| Crystal | Space group | Functional | Volume-normalized absorption cross section of a small nanosphere in water (400–700 nm) [μm²/μm³] | Volume-normalized absorption cross section of a small nanosphere in water (700–1350 nm) [μm²/μm³] |
|---|---|---|---|---|
| La5Ni2Te | I4/mcm | r²SCAN | 21 | 5.9 |
| La4P3Cl | Cmmm | r2SCAN+rVV10 | 11 | 20 |
| Ba2Ca3Al5Si5 | P-6m2 | r²SCAN | 13 | 8.6 |
| OsY2B6 | Pbam | r²SCAN | 9.3 | 3.0 |
| Al2Au5Y | Immm | r²SCAN | 23 | 3.5 |
| Ir2Sr3O7 | I4/mmm | r²SCAN | 5.1 | 18 |
| In2AgBaGe | Imm2 | r²SCAN | 14 | 6.2 |
| Zn4Mg3Sr2 | Cmce | r²SCAN | 22 | 3.4 |
| Ga3PdSr | Cmcm | r²SCAN | 21 | 4.8 |
| In2LaBa | P4/mmm | r²SCAN | 25 | 4.7 |
| ScPt2Si3 | C2/m | r²SCAN | 11 | 6.9 |
| PdIrHf2 | Fm-3m | r²SCAN | 25 | 4.8 |